compound  symmetry  functional  conduction-band density-of-states effective mass [m₀]  effective density of states in the conduction band at room temperature [per cm³]  energy separation to the next conduction band of the same spin [eV]  effective mass (holes) [m₀]  hole density-of-states effective mass [m₀]  effective valence band density of states (300 K) [per cm³]
MnPaTeS2  P21/m  DFT (r2SCAN)  12  1.1e+21  0.00  2.9  2.8  1.2e+20